DFT results

Calculations on aluminum triiodide (AlI3) [P2_1/c] with HSEsol yield a unit cell volume (Z = 4) of 684.8 Å³.